First-principles data

## tetragonal MgAg2GeS4 (I-42m)
SevenNet-l3i5 (machine-learned potential) results
volume of the conventional unit cell (Z = 2): 368.1 Å³

## monoclinic HgZnGaBi2 (P2/m)
PBE results
unit cell volume: 144.9 Å³
number of atoms in the cell: 5

## LiAg2SbSeS3 (Cm)
r2SCAN+rVV10 results
unit-cell volume: 383.0 Å³
number of atoms in the cell: 16

## monoclinic Ag2ZnSnTe3S (Cm)
r2SCAN+rVV10 results
conventional cell volume (Z = 2): 464.8 Å³

## monoclinic Zn4Ni3Co2Se9 (C2)
r2SCAN results
cell volume V (Z = 2): 775.1 Å³
volume per atom: 21.53 Å³

## K2Mn3F12 (R3m)
r2SCAN+U results
unit cell volume (hexagonal axes, Z = 3): 883.8 Å³
volume per atom: 17.33 Å³

## tetragonal AlGaSb2 (P-4m2)
LAK results
unit cell volume: 122.8 Å³
number of formula units Z: 1

## monoclinic YAgF4 (Cm)
r2SCAN results
unit-cell volume: 461.5 Å³
number of atoms in the cell: 36
volume per atom: 12.82 Å³

## CaPb2SnBr8 (P2/m)
r2SCAN+rVV10 results
conventional cell volume (12 atoms): 416.5 Å³

## orthorhombic TiGeO4 (Cmmm)
r2SCAN results
unit cell volume: 118.6 Å³
number of atoms in the cell: 12

## RbCs2K2F5 (C2/m)
r2SCAN results
unit-cell volume: 455.3 Å³
number of formula units Z: 2
volume per atom: 22.76 Å³

## CsCl-type HfRu
r2SCAN+rVV10 results
cell volume: 33.40 Å³
number of atoms in the cell: 2

## tetragonal Pb2ZrSnO6 (P4/mmm)
revPBE results
cell volume (Z = 1): 148.1 Å³

## orthorhombic lithium orthogermanate (Cmcm)
PBE results
conventional cell volume (36 atoms): 355.2 Å³
volume per atom: 9.866 Å³

## KPaOF4 (P-1)
r2SCAN results
unit cell volume: 244.7 Å³
number of atoms in the cell: 14

## rhombohedral BeZn4Se2Te3 (R3m)
r2SCAN results
volume of the unit cell (hexagonal axes, 30 atoms): 750.7 Å³
volume per atom: 25.02 Å³

## Co2CS (Pmn21)
PET-OMat-S (machine-learned potential) results
cell volume V: 88.85 Å³
number of atoms in the cell: 8

## L12 ZrPt3
r2SCAN results
unit-cell volume (Z = 1): 65.04 Å³

## hexagonal TaPb2 (P6222)
r2SCAN results
unit-cell volume (Z = 3): 207.3 Å³
volume per atom: 23.03 Å³

## tetragonal In4N3P (I-42m)
MACE-MPA-0 (machine-learned potential) results
unit cell volume (16 atoms): 288.2 Å³

## orthorhombic Na2MgCl4 (Pbam)
r2SCAN results
conventional cell volume (Z = 2): 310.5 Å³
volume per atom: 22.18 Å³

## tetragonal Ca2SnGeAs4 (I-4)
HSE06 results
cell volume V: 444.2 Å³
number of formula units Z: 2
volume per atom: 27.76 Å³

## Sc2AgSiN4 (P-6m2)
PET-MAD-S 1.6 (machine-learned potential) results
conventional cell volume (8 atoms): 99.57 Å³
volume per atom: 12.45 Å³

## rhombohedral Bi3AsTe6 (R3m)
r2SCAN+rVV10 results
unit cell volume (hexagonal axes, 30 atoms): 996.9 Å³

## hexagonal NbFeAs (P-62m)
PBEsol results
remark: not the ground state
unit cell volume (9 atoms): 123.2 Å³

## monoclinic MgZnSe2 (Cm)
PBE results
unit cell volume: 410.5 Å³
number of atoms in the cell: 16
volume per atom: 25.66 Å³

## PtCuGa2 (P4/mmm)
PBEsol results
cell volume: 56.73 Å³
number of atoms in the cell: 4

## rock salt potassium bromide (Fm-3m)
BLYP results
volume of the unit cell (Z = 4): 316.6 Å³

## orthorhombic strontium tetraborate (Pmn21)
r2SCAN results
unit cell volume: 201.1 Å³
number of formula units Z: 2
volume per atom: 8.380 Å³

## rhombohedral Ga5PBi3Sb (R3m)
N12 results
conventional cell volume (hexagonal axes, 30 atoms): 868.6 Å³

## rhombohedral NaZnCl3 (R-3)
LDA results
unit-cell volume (hexagonal axes): 621.4 Å³
number of formula units Z: 6

## Ca2CrAs2O9 (P21/m)
PBE+U results
unit cell volume: 372.4 Å³
number of atoms in the cell: 28